According to r2SCAN+rVV10, melt-quenched amorphous SiBCN (atomic ratio Si:B:C:N = 24:20:38:18, mass density 3.048 g cm⁻³) (remark: a learned potential made the glass) has an ε_∞ of 8.50 and a static permittivity ε_s of 14.3.